First-principles data

At the r²SCAN+rVV10 level, TlIn4Bi3 [I4/mcm] shows a formation energy of 0.0 eV/atom. According to HSE06, La3Ag4Sn2Ge2 [C2/m] (remark: doubtful: it includes the strain energy of another functional's geometry) has a formation energy of -0.7 eV/atom. At the r²SCAN+rVV10 level, Hg3Ti2O7 [Cmc21] shows a formation energy of -1.8 eV/atom. At the r²SCAN+rVV10 level, C14H16O4Se [C2/c] shows a formation energy of -0.2 eV/atom. At the r2SCAN level, La2Pt3CuGe4 [P-4m2] shows a formation energy of -0.9 eV/atom. At the PBEsol level, MoWPt8 [P4/m] shows a formation energy of -0.3 eV/atom. According to r²SCAN+rVV10, CaLaTeSe [R3m] has a formation energy of -2.0 eV/atom. At the r2SCAN level, TaRu3 [R-3m] shows a formation energy of -0.2 eV/atom. According to r²SCAN+rVV10, SrTi2H6 [R-3m] has a formation energy of -0.5 eV/atom. At the PBEsol level, Li2CdGeSe2Te2 [Fmm2] shows a formation energy of -0.6 eV/atom. According to r2SCAN, CrRh12Ir3 [P4/mmm] has a formation energy of 0.0 eV/atom. According to r2SCAN, ScZr3C2Te2 [P3m1] has a formation energy of -1.0 eV/atom. According to r2SCAN, BaO3 [Aea2] has a formation energy of -1.5 eV/atom. According to r2SCAN, BeZn2O3 [Cmc21] has a formation energy of -2.1 eV/atom. At the r2SCAN level, CsK2Tl3F6 [C2/m] shows a formation energy of -2.4 eV/atom. According to r2SCAN, Y4GeAsSe2 [P2/m] has a formation energy of -1.8 eV/atom. At the r2SCAN level, MgV2Te2O10 [P-1] shows a formation energy of -2.0 eV/atom. According to r2SCAN, La3HfPd12 [P4/mmm] has a formation energy of -0.8 eV/atom. According to r²SCAN+SOC, HfScZr6Sb4P4 [Cm] (remark: doubtful: it includes the strain energy of another functional's geometry) has a formation energy of -1.3 eV/atom. At the r2SCAN level, Ag2CuSO3F4 [P1] shows a formation energy of -1.4 eV/atom. At the r2SCAN level, CuZn2Ga6 [R3] shows a formation energy of 0.1 eV/atom. According to BLYP, iodine monochloride [P21/c] (remark: it relaxed far from the starting structure) has a formation energy of -0.2 eV/atom. When ICl (P21/c) is measured, the formation enthalpy is -8 kcal/mol (298 K). According to PBEsol, PbZnSnS3 [P3m1] has a formation energy of -0.5 eV/atom. At the r2SCAN level, NaMnF4 [P21/c] shows a formation energy of -3.0 eV/atom. At the HSE06 level, BaSrPt [P4/nmm] (remark: doubtful: it includes the strain energy of another functional's geometry) shows a formation energy of -0.6 eV/atom. At the r2SCAN level, CdSr2O3 [C2/c] shows a formation energy of -2.4 eV/atom. At the r²SCAN+U level, RbNpWO6 [Imma] shows a formation energy of -2.6 eV/atom. According to r²SCAN+D3(BJ), BaPdO3 [C2/m] (remark: doubtful: it includes the strain energy of another functional's geometry) has a formation energy of -1.7 eV/atom. According to r²SCAN+U, YCrF5 [P21/c] has a formation energy of -3.6 eV/atom. At the MS-B86bl level, Na2LiMnH6 [P-3m1] shows a formation energy of -0.2 eV/atom. According to r²SCAN+U, Cu2Mn3V(PO4)6 [P1] has a formation energy of -2.2 eV/atom. At the r2SCAN level, La3CdO [Pm-3m] shows a formation energy of -1.4 eV/atom.